formula  space group  functional  result
CaTeO4 (calcium tellurate)  Pbcn, No. 60  r2SCAN  unit cell volume (24 atoms) 332.4 Å³
fcc copper  -  PBE  volume of the unit cell 48.09 Å³; number of atoms in the cell 4
AgCaAs  P4/nmm, No. 129  PBE  cell volume V 134.0 Å³; number of formula units Z 2
cotunnite-type calcium hydride  Pnma, No. 62  revPBE+D3  unit cell volume 134.9 Å³; number of formula units Z 4
Ga2Te5 (digallium pentatelluride)  Cmc21, No. 36  r²SCAN+D3(BJ)  cell volume V (Z = 4) 906.2 Å³
CaHfSe3  Amm2  r2SCAN  unit-cell volume 285.2 Å³; number of formula units Z 2
AlSrGe  P-6m2, No. 187  r2SCAN  conventional cell volume (3 atoms) 76.38 Å³
V2SeS  Pmmn, No. 59  SevenNet-0 (machine-learned potential)  unit-cell volume 122.5 Å³; number of formula units Z 2; volume per atom 15.31 Å³